DFT results

Q: What does PBEsol give for SrO2 in Immm (uniaxially strained by +2% along [100])?
A: The energy relative to the unstrained cell is 1.472 meV/atom and the uniaxial stress, positive in tension is 1.677 GPa.

Task: estimate the PET-OMat-S (machine-learned potential) result for Fe3PtNi4 in Pmmm (uniaxially strained by +0.5% along [100]).
Answer: energy relative to the unstrained cell 0.202 meV/atom and uniaxial stress, positive in tension 1.110 GPa

Q: What does PET-MAD-S 1.6+D3(BJ) (machine-learned potential) give for In4AlGaP2As4 in Cm (+0.75% biaxial strain in the (001) plane)?
A: The energy relative to the unstrained cell is 1.162 meV/atom and the mean in-plane stress, positive in tension is 0.978 GPa.

Task: estimate the SevenNet-l3i5 (machine-learned potential) result for Mn6N in P-31m (biaxially strained by -1.6% in the (0001) plane).
Answer: energy relative to the unstrained cell 4.339 meV/atom and mean in-plane stress, positive in tension -4.513 GPa

Q: What does PET-OMAD-S (machine-learned potential) give for Ag2CuSbTe4 in I-42m (uniaxially strained by +1% along [100])?
A: The energy relative to the unstrained cell is 0.163 meV/atom and the uniaxial stress, positive in tension is 0.189 GPa.

Q: What does PET-MAD-S 1.6 (machine-learned potential) give for Ga2AlN2P in Imm2 (biaxially strained by +2.4% in the (001) plane)?
A: The energy relative to the unstrained cell is 9.070 meV/atom and the mean in-plane stress, positive in tension is 4.233 GPa.

Task: estimate the MACE-MPA-0 (machine-learned potential) result for Sc2Cu6Ge in C2/m (+3% uniaxial strain along [100]).
Answer: energy relative to the unstrained cell 3.223 meV/atom and uniaxial stress, positive in tension 1.792 GPa

Task: estimate the PET-MAD-S 1.6 (machine-learned potential) result for Hg2SnSiAs4 in I-4 (biaxially strained by +2% in the (001) plane).
Answer: energy relative to the unstrained cell 5.053 meV/atom and mean in-plane stress, positive in tension 1.502 GPa